Calculated properties

At the DFT-r2SCAN level, monoclinic Gd2Ti4O11 [C2/c, no. 15] shows a ΔE to next VB (same spin) of 0.00 eV.

At the DFT-r2SCAN level, triclinic CuNbO3Cl [P-1, no. 2] shows a ΔE to next VB (same spin) of 0.40 eV.

According to DFT-r2SCAN, trigonal BaOs2O6 [P-31m, no. 162] has a ΔE to next VB (same spin) of 0.53 eV.

According to r2SCAN+U, rhombohedral nickel titanate (NiTiO3) [R3c, no. 161] has a ΔE to next VB (same spin) of 0.00 eV.

According to r2SCAN+U, monoclinic Ni2Pd3O8 [C2/m, no. 12] has a ΔE to next VB (same spin) of 0.12 eV.

At the r2SCAN+U+rVV10 level, tetragonal Rb2WI2Br4 [I4/mmm, no. 139] shows a ΔE to next VB (same spin) of 0.00 eV.

According to DFT-r2SCAN, monoclinic CaCu2F6 [C2/m, no. 12] has a ΔE to next VB (same spin) of 0.00 eV.

At the r2SCAN+U+rVV10 level, monoclinic TlCdVBr6 [C2, no. 5] shows a ΔE to next VB (same spin) of 0.01 eV.